Calculated properties

* CaMgO2 (space group No. 59): PET-MAD-S 1.6 (machine-learned potential) cell volume V 92.47 Å³, number of formula units Z 2